{"formula": "AlTaO4", "sg": "C2/c", "xc": "PET-OMAD-S+D3(BJ) (machine-learned potential)", "unit cell volume (Z = 4) [Å³]": 222.0}
{"formula": "Cs4MgAs2", "sg": "R-3m", "xc": "SevenNet-0 (machine-learned potential)", "cell volume V (hexagonal axes, 21 atoms) [Å³]": 1054}
{"formula": "ordered Ba2.5Sr0.5LaIn4", "sg": "I4/mmm", "xc": "DFT (PBEsol)", "unit cell volume [Å³]": 1092, "number of atoms in the cell": 32}
{"formula": "BaHf4N6", "sg": "Cmcm", "xc": "r2SCAN meta-GGA", "unit cell volume [Å³]": 595.3, "number of formula units Z": 4, "volume per atom [Å³]": 13.53}
{"formula": "AlB2-type ZrB2", "sg": "P6/mmm", "xc": "SCAN+rVV10", "cell volume V (Z = 1) [Å³]": 30.64, "volume per atom [Å³]": 10.21}
{"formula": "Mg3O2(OH)2", "sg": "P-3m1", "xc": "r²SCAN+rVV10", "volume of the unit cell (Z = 2) [Å³]": 152.3, "volume per atom [Å³]": 8.460}
{"formula": "SbNbSe4", "sg": "C2/m", "xc": "rev-vdW-DF2", "conventional cell volume (24 atoms) [Å³]": 620.3, "volume per atom [Å³]": 25.84}
{"formula": "Ti3ZrO8", "sg": "P-42m", "xc": "SCAN+rVV10", "conventional cell volume [Å³]": 120.9, "number of formula units Z": 1}
{"formula": "CrN", "sg": "P6_3/mmc", "xc": "DFT (PBE)", "unit cell volume [Å³]": 64.79, "number of formula units Z": 4, "volume per atom [Å³]": 8.098}
{"formula": "K2SnBr6", "sg": "P2_1", "xc": "r²SCAN+rVV10", "unit cell volume (Z = 2) [Å³]": 598.1, "volume per atom [Å³]": 33.23}
{"formula": "ZrGe2SiO8", "sg": "C2", "xc": "DFT (PBEsol)", "cell volume V (24 atoms) [Å³]": 403.9}
{"formula": "zinc-blende NbN", "sg": "F-43m", "xc": "PET-OMat-S (machine-learned potential)", "cell volume (8 atoms) [Å³]": 109.8}
{"formula": "Y3SiTe2", "sg": "Immm", "xc": "r²SCAN+rVV10", "unit-cell volume [Å³]": 333.2, "number of atoms in the cell": 12}
{"formula": "Ba2AlSiP", "sg": "P21/m", "xc": "r2SCAN meta-GGA", "conventional cell volume [Å³]": 327.3, "number of formula units Z": 2}
{"formula": "ScVSi", "sg": "P4/nmm", "xc": "r2SCAN meta-GGA", "unit cell volume (Z = 2) [Å³]": 99.42}
{"formula": "LaZn3", "sg": "Cmcm", "xc": "DFT (PBE)", "unit cell volume [Å³]": 329.3, "number of formula units Z": 4, "volume per atom [Å³]": 20.58}